Y6In2ON (space group No. 225) / r²SCAN / average partial charge on yttrium by Bader partitioning: 1.41 e / average partial charge on indium by Bader partitioning: -2.37 e / average partial charge on oxygen by Bader partitioning: -1.60 e / average partial charge on nitrogen by Bader partitioning: -2.13 e
Ba2Ni4Ga3Ge (space group No. 115) / r²SCAN / average partial charge on barium by Bader partitioning: 1.24 e / average partial charge on nickel by Bader partitioning: -0.50 e / average partial charge on gallium by Bader partitioning: -0.09 e / average partial charge on germanium by Bader partitioning: -0.22 e
La6GeAs3P2 (space group C2/m) / r2SCAN+rVV10 / average partial charge on lanthanum by Bader partitioning: 1.65 e / average partial charge on germanium by Bader partitioning: -1.53 e / average partial charge on arsenic by Bader partitioning: -1.63 e / average partial charge on phosphorus by Bader partitioning: -1.73 e
La5MnOs3O16 (space group P-1) / r2SCAN+U / average partial charge on lanthanum by Bader partitioning: 2.20 e / average partial charge on manganese by Bader partitioning: 1.57 e / average partial charge on osmium by Bader partitioning: 2.21 e / average partial charge on oxygen by Bader partitioning: -1.20 e
NpP2O6F2 (space group No. 12) / r2SCAN+rVV10 / average partial charge on neptunium by Bader partitioning: 2.78 e / average partial charge on phosphorus by Bader partitioning: 3.92 e / average partial charge on oxygen by Bader partitioning: -1.49 e / average partial charge on fluorine by Bader partitioning: -0.84 e
LiGdCu2F8 (space group I422) / r2SCAN+U / average partial charge on lithium by Bader partitioning: 0.94 e / average partial charge on gadolinium by Bader partitioning: 2.36 e / average partial charge on copper by Bader partitioning: 1.42 e / average partial charge on fluorine by Bader partitioning: -0.77 e
Y5P4S (space group I4/m) / r²SCAN / average partial charge on yttrium by Bader partitioning: 1.85 e / average partial charge on phosphorus by Bader partitioning: -1.93 e / average partial charge on sulfur by Bader partitioning: -1.53 e
Ba3Ti4O9 (space group No. 5) / r2SCAN+U / average partial charge on barium by Bader partitioning: 1.52 e / average partial charge on titanium by Bader partitioning: 2.00 e / average partial charge on oxygen by Bader partitioning: -1.40 e
Ag4AuBi (space group No. 51) / r²SCAN / average partial charge on silver by Bader partitioning: 0.05 e / average partial charge on gold by Bader partitioning: -0.45 e / average partial charge on bismuth by Bader partitioning: 0.25 e
La2Ga4Al3 (space group No. 64) / r²SCAN / average partial charge on lanthanum by Bader partitioning: 1.30 e / average partial charge on gallium by Bader partitioning: -1.13 e / average partial charge on aluminum by Bader partitioning: 0.64 e
TiGeSe4 (space group Cmc21) / r2SCAN+rVV10 / average partial charge on titanium by Bader partitioning: 1.62 e / average partial charge on germanium by Bader partitioning: 0.62 e / average partial charge on selenium by Bader partitioning: -0.56 e
Y6CuAl2 (space group No. 136) / r²SCAN / average partial charge on yttrium by Bader partitioning: 1.10 e / average partial charge on copper by Bader partitioning: -1.83 e / average partial charge on aluminum by Bader partitioning: -2.39 e
RbMnBi (space group No. 129) / r2SCAN+rVV10 / average partial charge on rubidium by Bader partitioning: 0.71 e / average partial charge on manganese by Bader partitioning: 0.64 e / average partial charge on bismuth by Bader partitioning: -1.34 e
ordered Zr2Ga0.5Al0.5 (space group No. 124) / r²SCAN / average partial charge on zirconium by Bader partitioning: 0.73 e / average partial charge on gallium by Bader partitioning: -1.56 e / average partial charge on aluminum by Bader partitioning: -1.37 e
Y2Pd3Sn5 (space group No. 36) / r²SCAN / average partial charge on yttrium by Bader partitioning: 1.66 e / average partial charge on palladium by Bader partitioning: -1.05 e / average partial charge on tin by Bader partitioning: -0.04 e
Ca2Ni12P7 (space group P-6) / r²SCAN / average partial charge on calcium by Bader partitioning: 1.34 e / average partial charge on nickel by Bader partitioning: 0.13 e / average partial charge on phosphorus by Bader partitioning: -0.60 e
Y5Cu4Zn (space group No. 123) / r²SCAN / average partial charge on yttrium by Bader partitioning: 1.50 e / average partial charge on copper by Bader partitioning: -1.52 e / average partial charge on zinc by Bader partitioning: -1.41 e
La2PdPtSi4 (space group Amm2) / r²SCAN / average partial charge on lanthanum by Bader partitioning: 1.54 e / average partial charge on palladium by Bader partitioning: -1.18 e / average partial charge on platinum by Bader partitioning: -1.88 e / average partial charge on silicon by Bader partitioning: -0.01 e
InCrS3 (space group P21/m) / r2SCAN+rVV10 / average partial charge on indium by Bader partitioning: 1.37 e / average partial charge on chromium by Bader partitioning: 1.41 e / average partial charge on sulfur by Bader partitioning: -0.93 e
C3H11MnNO8P2 (space group No. 2) / r2SCAN+U+rVV10 / average partial charge on nitrogen by Bader partitioning: -1.14 e / average partial charge on hydrogen by Bader partitioning: 0.39 e / average partial charge on manganese by Bader partitioning: 1.61 e / average partial charge on carbon by Bader partitioning: -0.12 e / average partial charge on phosphorus by Bader partitioning: 3.63 e / average partial charge on oxygen by Bader partitioning: -1.46 e
C20H20I3N4O2Re (space group No. 2) / r2SCAN+rVV10 / average partial charge on nitrogen by Bader partitioning: -1.34 e / average partial charge on hydrogen by Bader partitioning: 0.10 e / average partial charge on rhenium by Bader partitioning: 2.43 e / average partial charge on carbon by Bader partitioning: 0.18 e / average partial charge on oxygen by Bader partitioning: -0.98 e / average partial charge on iodine by Bader partitioning: -0.25 e
Ca2MgZnBi4 (space group No. 119) / r2SCAN+rVV10 / average partial charge on calcium by Bader partitioning: 1.39 e / average partial charge on magnesium by Bader partitioning: 1.54 e / average partial charge on zinc by Bader partitioning: -0.04 e / average partial charge on bismuth by Bader partitioning: -1.07 e
La2Co7 (space group No. 194) / r²SCAN / average partial charge on lanthanum by Bader partitioning: 1.26 e / average partial charge on cobalt by Bader partitioning: -0.36 e
TlPbAlF6 (space group No. 74) / r²SCAN / average partial charge on thallium by Bader partitioning: 0.91 e / average partial charge on lead by Bader partitioning: 1.63 e / average partial charge on aluminum by Bader partitioning: 2.64 e / average partial charge on fluorine by Bader partitioning: -0.86 e
Ni8Ge2As (space group No. 12) / r²SCAN / average partial charge on nickel by Bader partitioning: -0.01 e / average partial charge on germanium by Bader partitioning: 0.13 e / average partial charge on arsenic by Bader partitioning: -0.20 e
Sc7Rh2Bi2 (space group Imm2) / r²SCAN / average partial charge on scandium by Bader partitioning: 1.37 e / average partial charge on rhodium by Bader partitioning: -3.08 e / average partial charge on bismuth by Bader partitioning: -1.73 e
NaFe2Br6 (space group No. 5) / r2SCAN+U+rVV10 / average partial charge on sodium by Bader partitioning: 0.87 e / average partial charge on iron by Bader partitioning: 1.31 e / average partial charge on bromine by Bader partitioning: -0.58 e
ScTa2(P2O7)3 (space group P21/c) / r²SCAN / average partial charge on scandium by Bader partitioning: 2.25 e / average partial charge on tantalum by Bader partitioning: 2.99 e / average partial charge on phosphorus by Bader partitioning: 3.92 e / average partial charge on oxygen by Bader partitioning: -1.51 e
CuPd2O4 (space group No. 227) / r2SCAN+U / average partial charge on copper by Bader partitioning: 0.88 e / average partial charge on palladium by Bader partitioning: 1.32 e / average partial charge on oxygen by Bader partitioning: -0.88 e
zinc hexafluorostannate (ZnSnF6) (space group No. 163) / r²SCAN / average partial charge on zinc by Bader partitioning: 1.57 e / average partial charge on tin by Bader partitioning: 2.87 e / average partial charge on fluorine by Bader partitioning: -0.74 e
ordered Zr0.75Ti0.25 (space group No. 44) / r²SCAN / average partial charge on zirconium by Bader partitioning: -0.03 e / average partial charge on titanium by Bader partitioning: 0.10 e
V3MoB4 (space group No. 25) / r²SCAN / average partial charge on vanadium by Bader partitioning: 1.12 e / average partial charge on molybdenum by Bader partitioning: 0.60 e / average partial charge on boron by Bader partitioning: -0.99 e